DFT results

formula & symmetry & theory & net magnetization [μ_B/atom] \\
\hline
tin tungsten oxide (SnWO$_4$) & C2/c & DFT-r2SCAN & 0.0 \\
thallium vanadium fluoride (TlV$_2$F$_6$) & C2/m & r2SCAN+U & 0.6 \\
YMnPt intermetallic & Pnma & DFT-r2SCAN & 0.0 \\
lutetium copper selenide (LuCuSe$_2$) & P3m1 & DFT-r2SCAN & 0.0 \\
CaAl2O4 & P21/c & DFT-r2SCAN & 0.0 \\
BaHg$_2$In$_6$ intermetallic & P4/mmm & r2SCAN+rVV10 & 0.0 \\
sodium strontium phosphide (Na$_4$SrP$_2$) & R-3m & DFT-r2SCAN & 0.0 \\
LT-Mg$_2$NiH$_4$ & - & DFT-r2SCAN & 0.0 \\